crystal & space group & functional & remark & total spin moment per formula unit [μB] \\
\hline
tetragonal GaOsO$_4$ & P$\bar{4}$2$_1$m, No. 113 & r2SCAN meta-GGA & - & 0.00 \\
orthorhombic CoCu$_2$Ni & Cmmm, No. 65 & DFT (PBE) & another spin order may be lower & 2.04 \\
Ag2ZnSiS4 & Pc & r2SCAN meta-GGA & - & 0.00 \\
orthorhombic CsLuF$_4$ & Fmmm, No. 69 & r2SCAN meta-GGA & - & 0.00 \\
SnGe2S6 & Ccce & vdW-DF3-opt2 & - & 0.00 \\
NbO2I2 & P-1 & r2SCAN+D4 & - & 0.00 \\
orthorhombic PbMnCl$_6$ & Pmma, No. 51 & r2SCAN meta-GGA & another spin order may be lower & 3.93 \\
trigonal Ba$_2$CuAuAs$_2$ & P$\bar{3}$m1, No. 164 & HSE06 hybrid DFT & - & 0.00 \\
monoclinic NbFeAl & Cm, No. 8 & DFT (PBE) & - & 0.00 \\
CuAgCr2Ti2S8 & Imm2 & r2SCAN meta-GGA & another spin order may be lower & 6.00 \\
trigonal NaTcF$_6$ & P312, No. 149 & r2SCAN meta-GGA & - & 0.00 \\
monoclinic Ta$_3$Al$_3$Bi$_4$ & P2$_1$/c, No. 14 & r2SCAN+rVV10 & - & 0.00 \\
monoclinic Rb$_2$PuO$_2$Br$_4$ & C2/m, No. 12 & r2SCAN+U & - & 2.00 \\
orthorhombic Cs$_2$TiO$_3$ & Cmcm, No. 63 & r2SCAN+rVV10 & - & 0.00 \\
orthorhombic K$_2$NbVN$_4$ & Pmma, No. 51 & r2SCAN+rVV10 & - & 0.00 \\
orthorhombic CdZn$_2$Se$_3$ & Cmc2$_1$, No. 36 & r2SCAN+rVV10 & - & 0.00 \\